Q: What does DFT (PBE) give for Na4PNF2 (P3m1)?
A: The unit cell volume is 135.7 Å³ and the number of formula units Z is 1.

Task: estimate the DFT (PBE) result for Ge4Si (Imma).
Answer: unit cell volume (20 atoms) 464.1 Å³ and volume per atom 23.20 Å³